Computed values

At the r²SCAN level, MgCdGe2P4 (I-4) shows an average Mg vibrational frequency ωav of 250 1/cm, an average Cd vibrational frequency ωav of 100 1/cm, an average Ge vibrational frequency ωav of 192 1/cm and an average P vibrational frequency ωav of 293 1/cm.
At the r2SCAN + SOC level, electrons in monoclinic La2ZnO4 (C2/m, #12) shows a max. power factor/τ (T = 300 K) of 3.1 ×10¹⁰ W/(m K² s), a max. power factor/τ (T = 600 K) of 8.3 ×10¹⁰ W/(m K² s) and a max. power factor/τ (T = 900 K) of 14 ×10¹⁰ W/(m K² s).
At the HSEsol level, trigonal Ac2O3 (actinium sesquioxide) (P-3m1, #164) (-2% (0001) biaxial strain) shows a calculated minimum direct band gap of 5.186 eV.
At the r2SCAN+rVV10 with HSE06 band edges level, interstitial Hf in HfS2 (R-3m) (in the growth that favours it most) (remark: further charges may be stable) shows a defect formation energy of the +4 charge state for EF at the valence band edge of -7.36 eV.
At the r²SCAN level, orthorhombic LaMg3Ag (Pnma, #62) shows a total magnetic moment per atom of 0.00 μB/atom.
According to r2SCAN+rVV10, InAl2Sb3 (Cc) has a hole eff. mass (17° from bc-plane normal) of 0.36 m_0, a hole effective mass at 17° from the c axis of 0.38 m_0 and a hole effective mass along the b axis of 0.42 m_0.
At the r²SCAN level, Li2CrO4 (R-3) shows an energy above the convex hull of 0.0 meV atom⁻¹, an atomisation energy per atom of 4.71 eV per atom and a mass density of 2.47 g/cm^3. In the lab, it shows a density of 2.426 g/cm³ (phenacite structure).
According to r²SCAN, Fe2MnGe (Fm-3m) has a 11 component of the elastic stiffness tensor in Voigt notation of 164 GPa, a 12 component of the elastic stiffness tensor in Voigt notation of 118 GPa and a 44 component of the elastic stiffness tensor in Voigt notation of 119 GPa.